BeHg3Te3S (space group R3m) by r²SCAN => enthalpy of formation -0.27 eV per atom
Nb3CrGa2C2 (space group P3m1) by r2SCAN + SOC => magnetocrystalline anisotropy constant -0.27 MJ/m³, anisotropy energy E_ani -0.19 meV per magnetic atom, μ₀M_spin 0.23 T
Y3Ni4P4 (space group Immm) by r²SCAN => reflectance at a wavelength of 450 nm 40 %, reflectance at a wavelength of 550 nm 42 %, reflectance at a wavelength of 633 nm 45 %, reflectance at a wavelength of 650 nm 45 %
ordered Hf2.5Ti2.5Si3 (space group Amm2) by r²SCAN => imaginary part of the dielectric constant due to interband transitions at 3 eV 13, imaginary part of the dielectric constant due to interband transitions at 5 eV 8.7
K2Mn(SO4)F3 (space group P2_1/c) by r2SCAN+U => single-crystal elastic constant C11 62.0 GPa, single-crystal elastic constant C12 16.7 GPa, single-crystal elastic constant C13 19.7 GPa, single-crystal elastic constant C22 54.9 GPa, single-crystal elastic constant C23 26.9 GPa, single-crystal elastic constant C33 54.0 GPa
(130)-oriented SrLuCuSe3 surface (space group Cmcm), Cu termination above SrSe, from the bulk band edges by HSE => surface electron affinity χ 2.64 eV
(001)-oriented CuAu-I-type MnIr surface, Mn termination above Ir by r²SCAN => vacuum work function 4.05 eV
ZnMnSnO4 (space group P4_122) by r2SCAN+U => zz component of the Zn electric-field-gradient tensor in its principal axis system 1.44 ×10²¹ V/m², electric field gradient asymmetry η at the zinc nucleus 0.07, Zn NQCC (absolute value) 4.24 MHz, highest zero-field quadrupole resonance frequency of the Zn nuclei 1.27 MHz, zz component of the Mn electric-field-gradient tensor in its principal axis system 0.99 ×10²¹ V/m², electric field gradient asymmetry η at the manganese nucleus 0.20
C21H34O4SSi (space group P1) by r2SCAN+rVV10 => electron density-of-states effective mass 9.7 m0, Nc at 300 K 7.6e+20 cm^-3, E_CB2 − E_CB1 0.33 eV, effective hole mass 6.8 m0, mdh* 8.1 m0, VB effective density of states at 300 K 5.7e+20 cm^-3
MgGeP2 (space group I-42d), Ga_Ge center by r2SCAN, against HSE06's band edges => EC − ED 2.00 eV, EA − EV 0.10 eV, distance of the deepest charge transition level from the closer band edge 0.10 eV
paranatrolite (Na2Al2Si3O10·3H2O) by r²SCAN => 2p-projected electron count per O site in the occupied bands 5.2, O 2p-band center vs. VBM (occupied states) -2.58 eV
CaPbC4N4S4 (space group C2) by HSE => wavenumber of the lowest-lying optical phonon at the Brillouin zone centre (negative if imaginary) 40.86 cm-1
GaBiSe (space group P2_1/m) by r2SCAN+D3(BJ) (remark: without LO-TO splitting) => highest Γ-point phonon frequency 256 cm-1
H3PO4 (space group P2_1/c) by r2SCAN+rVV10 => single-crystal elastic constant C46 2.5 GPa
CsCa(NO2)3 (space group R3) by r²SCAN => calculated lowest direct bandgap 3.17 eV
C12H16AgBF4N4O2 (space group P-4) by r2SCAN+rVV10 => energy above the hull (EAH) 291 meV/atom, energy of cohesion 4.67 eV per atom, density ρ 1.82 g/cm³